Simulation summary

Task: estimate the r²SCAN result for monoclinic Li₃FeH₇ (Cm, #8).
Answer: Vzz(Fe) -8.40 ×10²¹ V/m² and η of the EFG at Fe 0.06

Q: What does r2SCAN+U give for orthorhombic SrCuNi₂F₈ (Cmmm, #65)?
A: The Vzz(Sr) is -7.29 ×10²¹ V/m², the η of the EFG at Sr is 0.84, the magnitude of the Sr quadrupole coupling constant is 53.8 MHz, the Sr NQR frequency ν_NQR (highest line) is 8.43 MHz, the Vzz(Cu) is -26.8 ×10²¹ V/m² and the η of the EFG at Cu is 0.09.

Q: What does r²SCAN give for Pd3InBi2 (Cmcm)?
A: The Vzz(In) is 5.10 ×10²¹ V/m², the η of the EFG at In is 0.91, the magnitude of the In quadrupole coupling constant is 95.2 MHz, the In NQR frequency ν_NQR (highest line) is 14.8 MHz, the Vzz(Bi) is 9.18 ×10²¹ V/m² and the η of the EFG at Bi is 0.51.

Q: What does r2SCAN+rVV10 give for monoclinic HgGa₂Br₆ (C2/c, #15)?
A: The Vzz(Ga) is -10.2 ×10²¹ V/m², the η of the EFG at Ga is 0.60, the magnitude of the Ga quadrupole coupling constant is 42.2 MHz and the Ga NQR frequency ν_NQR (highest line) is 22.3 MHz.

Q: What does r²SCAN give for tetragonal Mg₂SiS₄ (I-42m, #121)?
A: The Vzz(S) is 10.5 ×10²¹ V/m², the η of the EFG at S is 0.46, the magnitude of the S quadrupole coupling constant is 17.6 MHz and the S NQR frequency ν_NQR (highest line) is 9.09 MHz.

Q: What does r2SCAN+rVV10 give for monoclinic NbNi₂Te₃ (P2₁/m, #11)?
A: The Vzz(Nb) is -3.70 ×10²¹ V/m², the η of the EFG at Nb is 0.14, the magnitude of the Nb quadrupole coupling constant is 28.6 MHz and the Nb NQR frequency ν_NQR (highest line) is 4.76 MHz.

Q: What does r²SCAN give for rhombohedral YSc₂MgCu₄ (R-3m, #166)?
A: The Vzz(Mg) is -0.12 ×10²¹ V/m², the η of the EFG at Mg is 0.00, the magnitude of the Mg quadrupole coupling constant is 0.560 MHz and the Mg NQR frequency ν_NQR (highest line) is 0.168 MHz.

Q: What does r²SCAN give for spinel CuFeRh₄S₈?
A: The Vzz(Cu) is -0.114 ×10²¹ V/m², the η of the EFG at Cu is 0.00, the magnitude of the Cu quadrupole coupling constant is 0.607 MHz, the Cu NQR frequency ν_NQR (highest line) is 0.303 MHz, the Vzz(Fe) is -0.112 ×10²¹ V/m² and the η of the EFG at Fe is 0.00.

Task: estimate the r²SCAN result for orthorhombic Ca₂Zn₃In (Fmmm, #69).
Answer: Vzz(In) 16.9 ×10²¹ V/m², η of the EFG at In 0.01, magnitude of the In quadrupole coupling constant 315 MHz and In NQR frequency ν_NQR (highest line) 52.5 MHz

Task: estimate the r²SCAN result for V4CoIr5 (P4/mmm).
Answer: Vzz(Co) 3.76 ×10²¹ V/m², η of the EFG at Co 0.00, magnitude of the Co quadrupole coupling constant 38.2 MHz and Co NQR frequency ν_NQR (highest line) 8.18 MHz

Task: estimate the r²SCAN result for rhombohedral Zn₆P₅ (R-3c, #167).
Answer: Vzz(Zn) -4.59 ×10²¹ V/m², η of the EFG at Zn 0.13, magnitude of the Zn quadrupole coupling constant 13.6 MHz and Zn NQR frequency ν_NQR (highest line) 4.05 MHz

Task: estimate the r²SCAN result for Gd4RhCd (F-43m).
Answer: Vzz(Rh) 10.6 ×10²¹ V/m², η of the EFG at Rh 0.11, Vzz(Cd) -2.01 ×10²¹ V/m² and η of the EFG at Cd 0.41